PBEsol+DMFT predicts that tetragonal Ti₆In₂N (P4/mmm) has a Sommerfeld parameter γ of 38.385 mJ/(mol K²).